1. Al4CON2 in No. 31: DFT-r2SCAN density 3.17 g/cm³, energy above competing phases 48 meV/atom, cohesive energy 5.83 eV/atom
2. C13H13N3O6 in No. 2: r2SCAN+rVV10 electron mass (at 10° from b) 3.5 m_e, electron mass (at 12° from a) 11 m_e
3. CaLaC4 in No. 12: DFT-r2SCAN elastic constant (C44) 40.6 GPa, elastic constant (C55) 76.6 GPa, elastic constant (C66) 24.2 GPa, elastic constant (C15) -71.0 GPa, elastic constant (C25) 11.3 GPa, elastic constant (C35) -3.8 GPa
4. amorphous Si50B45P5 oxide: r2SCAN+rVV10 (remark: a learned potential made the glass; the cells have voids) electronic dielectric constant 2.11, static dielectric constant 3.55
5. CuAl in No. 123: DFT-r2SCAN nearest neighbours (Cu–Al) 2.57 Å
6. BiTaO4 (bismuth tantalate) in No. 52: DFT-r2SCAN compliances at 0 K (S11) 5.95 1/TPa, compliances at 0 K (S22) 6.17 1/TPa, compliances at 0 K (S33) 8.31 1/TPa, compliances at 0 K (S12) -0.51 1/TPa, compliances at 0 K (S13) -2.61 1/TPa, compliances at 0 K (S23) -2.26 1/TPa
7. BeZnGe2As4 in No. 82, mobile electrons: HSE06 + spin-orbit coupling Seebeck coefficient at 300 K (doping 1e+18 per cm³) -370 μV/K, Seebeck coefficient at 300 K (doping 1e+19 per cm³) -187 μV/K, Seebeck coefficient at 300 K (doping 1e+20 per cm³) -87 μV/K, Seebeck coefficient at 300 K (doping 1e+21 per cm³) -49 μV/K
8. GeTe, sheet: DFT-HSE06 (remark: doubtful) ionization potential 5.8 eV
9. AgYSn2 in No. 123: DFT-HSE06 lowest optical phonon at the zone centre (negative if imaginary) 61.28 cm⁻¹
10. Cu2Cr3HfSe8 in No. 166, at 300 K: DFT-r2SCAN median free path (heat carriers) 130 nm, median speed (heat carriers) 2.1 km/s, median lifetime (heat carriers) 49 ps
11. V2MoTe6 in C2/m: r2SCAN+rVV10 log moment slope with log volume 1.09, hydrostatic bulk modulus 31.5 GPa
12. KBaBiO4 in No. 129: DFT-HSE06 calculated band gap 2.4 eV
13. YPdSi2 in No. 63: DFT-r2SCAN mean Bader basin volume (Y) 15.4 Å³, mean Bader basin volume (Pd) 21.0 Å³, mean Bader basin volume (Si) 17.6 Å³
14. C12H6N2O2S2 in No. 14: r2SCAN+rVV10 distance to the next valence band 0.00 eV
15. 3R-cuprous aluminate: DFT-HSE06 calculated least direct gap 3.99 eV, density 5.11 g/cm³, energy above competing phases -35 meV/atom [lab value: density = 5.06 g/cm³ (delafossite)]
16. Si (100)/ZnGa2O4 (100): r2SCAN+rVV10 work of separation 2.71 J/m², shortest distance across 1.62 Å, interface dipole -0.232 eV